DFT results

HSE06 predicts that Zn(Al) in non-crystalline Al–Si–O (25 at.% Al, 12.5 at.% Si and 62.5 at.% O) (mean over sites) (remark: this method missed its lab check; a learned potential made the glass; HSE06 spreads holes too much in silica; only 2 of 6 sites gave a value) has a vertical charge transition level above the VBM, charge -1 to 0 of 0.14 eV and an E_C − E_t, vertical transition -1 → 0 of 5.58 eV.
r²SCAN+rVV10 gives non-crystalline P₀.₁₁Se₀.₈₉ (remark: a learned potential made the glass; its conductivities tend to be high) a minimum thermal conductivity at 300 K (Cahill-Pohl model) of 0.24 W m⁻¹ K⁻¹, a glass-limit thermal conductivity from Cahill's formula for T ≫ Θ_D of 0.24 W m⁻¹ K⁻¹, a longitudinal sound velocity v_l of 2.06 km/s and a v_T of 1.10 km/s.
r²SCAN+rVV10 gives the TaN(001) (rock salt type)/Ga(010) interface a contact angle of 61 ° and a separation between the metal and substrate slabs of 1.77 angstrom.
r²SCAN predicts that trigonal Hf₂NbFe₈Al [P3m1, #156] has a K_0 of 149 GPa.
r²SCAN + SOC gives tetragonal RhPd₂Pt [P4/mmm, #123] a magnetocrystalline anisotropy coefficient of 4.29 MJ/m³, a magnetic anisotropy ΔE of 1.6 meV per magnetic atom, an anisotropy field of 24 T, a hardness parameter κ of 5.18, an upper limit of the energy product of 40 kJ/m³ and a spin part of the magnetisation of 0.45 T.
r²SCAN gives monoclinic Cu₂AlS₃ [Cm, #8] a cell length a of 6.466 angstrom, a unit-cell parameter b of 11.15 angstrom, a cell length c of 3.651 angstrom, a theoretical density of 3.825 g/cm3, an average distance from each atom to its closest neighbor of 2.256 angstrom and an average nearest-neighbor distance around Al (CN = 4) of 2.267 angstrom.
r²SCAN+rVV10 gives triclinic C₆H₁₁N₁₅O₆ [P-1, #2] a distance to the convex hull of 493 meV atom⁻¹, a cohesive energy of 4.28 eV per atom and a theoretical density of 1.79 g/cm3.
r²SCAN+rVV10 gives Pd2Ir2S5 [P1] (remark: the magnetic order is undecided) a highest magnetic moment on any atom of 0.09 μ_B, a J_s of 0.00 T and an abs(P(E_F)) of 1 %.
r²SCAN predicts that a (0 1 0)-oriented monoclinic Cu₂CdSiS₃Se surface [Cm, #8] (7.7 Å film) has a surface formation energy of 0.58 J/m².
a learned potential, on a structure that the potential relaxed and DFT didn't predicts that Zr2WRu5B2 [P4/mbm] has a volume of the MLFF-optimized structure without DFT optimization of 13.47 Å^3/atom, a MLIP formation energy (MLIP-relaxed structure, no DFT relaxation) of -0.595 eV per atom and a ML-potential decomposition energy (negative if stable, structure relaxed by the potential and not by DFT) of -90 meV atom⁻¹.
r²SCAN with HSE06 band edges predicts that V(Sc) in tetragonal LiScO₂ [I4₁/amd, #141] (remark: further charges may be stable) has an E_ZPL (electron capture, initial charge -2) of 4.01 eV, a Franck–Condon relaxation energy on electron trapping by the -2 charge state of 1.42 eV, a mean phonon energy E_ph for capture of an electron by the -2 charge state of 58 meV, a lower limit on the Huang–Rhys factor for electron capture by a center of charge -2 of 24.5, a classical barrier for nonradiative electron capture in the -2 charge state of 1.19 eV and a vertical emission energy for radiative electron capture by the -2 state of 2.59 eV.
r²SCAN gives rhombohedral Sc₄Au₃Ge [R-3m, #166] a reflectance at 450 nm of 43 %, a reflectance at 550 nm of 38 %, a reflectance at 633 nm of 37 % and a reflectance at 650 nm of 38 %.
r²SCAN predicts that tetragonal Pd₄Cu₅ [I4/mmm, #139] has a mean ε2 over 800–2500 nm (interband only, no Drude term) of 29.
r²SCAN gives orthorhombic Ge₂ON₂ [Cmc2₁, #36] an energy separation between the two highest valence bands of 0.13 eV.
r²SCAN gives tetragonal Ca₂Au₅Sn [I4mm, #107] a n(Au 5d) per atom summed over filled states of 9.8, a centroid of the occupied Au 5d PDOS (E_F = 0) of -4.67 eV, a n(Sn 5s) per atom summed over filled states of 1.7, a centroid of the occupied Sn 5s PDOS (E_F = 0) of -7.45 eV, a n(Sn 5p) per atom summed over filled states of 3.1 and a centroid of the occupied Sn 5p PDOS (E_F = 0) of -3.45 eV.
r²SCAN with HSE06 band edges gives Gd(Ca) in orthorhombic CaGa₂S₄ [Fddd, #70] (site 8a at 0.12 0.12 0.12) (remark: 4f levels left out) a (+1/0) donor level above the valence band of 3.32 eV, a (0/-1) acceptor level above the valence band of 3.50 eV, a (-1/-3) transition level above the valence band of 3.81 eV and a (-1/-3) transition level below the conduction band of 0.14 eV.